We ran r²SCAN on the (010) facet of AlGa3O6 (space group P-1) and found that its surface energy is 0.75 J m-2. When the (001) facet of CaFe2O4-type strontium indate (top layer O, then O and Sr) is calculated with r²SCAN, the surface energy is 1.23 J m-2. When the (20-21) surface of GdPdCd (space group P-62m) is calculated with r²SCAN, the surface energy is 1.09 J m-2. We ran r²SCAN+rVV10 on the (11-1) facet of arsenopyrite-type RuSbS and found that its surface energy is 1.51 J m-2. We ran MACE-MPA-0 (machine-learned potential) on the (010) facet of SnHfGe2O8 (space group Imm2) (9.9 Å thick film) and found that its surface energy is 0.89 J m-2. We ran r²SCAN on the (10-11) facet of Hf2BAs (space group P6_3/mmc) and found that its surface energy is 2.00 J m-2. When the (103) facet of MgBaI4 (space group I4_1/a) is calculated with r²SCAN+rVV10, the surface energy is 0.26 J m-2. When the (001) surface of RbZr2S4 (space group P21/m) is calculated with r²SCAN, the surface energy is 0.28 J m-2. We ran r²SCAN on the (010) facet of GaZr6C4 (space group Cmcm) (top layer 2 Zr, then Ga) and found that its surface energy is 2.78 J m-2. When the (10-10) facet of In3Cu2RhMg3 (space group P-62m) (6.6 Å thick film) is calculated with MACE-MPA-0 (machine-learned potential), the surface energy is 0.72 J m-2. When the (20-1) facet of Be2Ge2AsP3 (space group C2) is calculated with r²SCAN+rVV10, the surface energy is 1.28 J m-2. We ran r²SCAN on the (111) facet of sodalite-type Al6Sr4O12S (remark: may be polar) and found that its surface energy is 1.39 J m-2. We ran PBEsol on the (11-20) facet of VTi3C2P2 (space group P3m1) (6.2 Å thick film) and found that its surface energy is 2.65 J m-2. We ran r²SCAN+U on the (001) facet of Ta4Cu2O11 (space group C2/c) (remark: may be polar) and found that its surface energy is 1.32 J m-2. When the (001) facet of MnP-type palladium monogermanide (space group Pnma) is calculated with PBEsol, the surface energy is 1.29 J m-2. When the (102) facet of PtRuY2 (space group P4/mmm) (top layer PtRuY2, then PtRuY2) is calculated with r²SCAN, the surface energy is 1.53 J m-2. We ran r²SCAN+SOC on the (11-20) facet of AlYMgGe2 (space group P3m1) (8.5 Å thick film) (remark: doubtful: it includes the strain energy of another functional's geometry) and found that its surface energy is 1.08 J m-2. We ran r²SCAN+rVV10 on the (02-21) facet of CdHgK4Te2 (space group R-3m) and found that its surface energy is 0.33 J m-2. We ran r²SCAN on the (100) surface of Na2BaAl4Si4O16 (space group Iba2) (ending in O (out of AlO3) over Si, AlO2 (out of AlO3) and 2 O) and found that its surface energy is 1.15 J m-2. When the (100) surface of Ga4P3Sb (space group I-42m) (11.2 Å film) is calculated with PBEsol, the surface energy is 1.16 J m-2. When the (100) surface of Sr2YCu2GaO7 (space group Ima2) is calculated with r²SCAN (remark: may be polar), the surface energy is 1.32 J m-2. We ran r²SCAN+rVV10 on the (011) facet of Cu3SbS3 (space group Pnma) and found that its surface energy is 0.53 J m-2. We ran HSE06 on the (11-20) facet of Zr2BTe (space group P6_3/mmc) (3.6 Å thick film) (remark: doubtful: it includes the strain energy of another functional's geometry) and found that its surface energy is 1.50 J m-2. When the (110) surface of Ti4MnIr (space group P4/mmm) (8.5 Å film) is calculated with r²SCAN (remark: doubtful), the surface energy is 1.91 J m-2. When the (001) facet of Bi2O5 (space group C2/c) is calculated with r²SCAN+rVV10, the surface energy is 0.73 J m-2. We ran r²SCAN+rVV10 on the (121) surface of Cd2SnSiAs4 (space group I-4) and found that its surface energy is 0.82 J m-2. We ran r²SCAN on the (111) facet of cubic scandia and found that its surface energy is 1.14 J m-2. When the (110) facet of PbCdRb2 (space group Cmcm) is calculated with r²SCAN+rVV10, the surface energy is 0.32 J m-2. We ran r²SCAN on the (110) facet of Au2Ho (space group I4/mmm) (top layer Au2Ho, then Au2Ho) and found that its surface energy is 1.05 J m-2. We ran r²SCAN on the (01-12) facet of AlGaCu (space group R-3m) and found that its surface energy is 1.21 J m-2. We ran r²SCAN+rVV10 on the (110) facet of Al8Ag6S15 (space group F23) and found that its surface energy is 0.31 J m-2. We ran r²SCAN on the (10-1) facet of Ba2PdAs2O8 (space group C2/m) (top layer O, then O) and found that its surface energy is 0.63 J m-2.